| compound | space group | functional | remark | result |
|---|---|---|---|---|
| cubic BaSbO3 | Fm-3m, No. 225 | r2SCAN | - | net moment per formula unit 0.00 μB |
| delafossite silver indium oxide | R-3m, No. 166 | r²SCAN+rVV10 | - | net moment per formula unit 0.00 μB |
| Eu8CoAl3 | P63mc | PBE+U | another spin order may be lower | magnetic moment per formula unit 58.60 μB |
| orthorhombic FeSi (iron monosilicide) | Pnma, No. 62 | r2SCAN | - | magnetic moment 0.00 μB per formula unit |
| orthorhombic PuVO3 | Pnma, No. 62 | r²SCAN+U | the magnetic order is undecided | magnetic moment per formula unit 0.00 μB |
| tetragonal La3Fe2N6 | I4/mmm, No. 139 | SOGGA | other calculations of this phase find no net moment | magnetic moment 5.16 μB/formula unit |
| KSc4Ru2Te | Cmcm | PBE | - | net moment 0.00 μB/formula unit |
| cubic Li3Lu3Te2O12 | Ia-3d, No. 230 | HSE06 | - | net magnetic moment 0.00 μB per formula unit |
| monoclinic Ca3Y2C10 | C2/m, No. 12 | r2SCAN | - | net magnetic moment 0.00 μB per formula unit |
| Fe3Co2Ni | P4/mmm | LDA | - | net magnetisation 12.16 μB per formula unit |
| monoclinic Mo6Ni3GaN2 | P21, No. 4 | r2SCAN | - | total magnetization per formula unit 0.00 μB |
| trigonal K2SO3 (dipotassium sulfite) | P-3m1, No. 164 | r2SCAN | - | net magnetisation 0.00 μB per formula unit |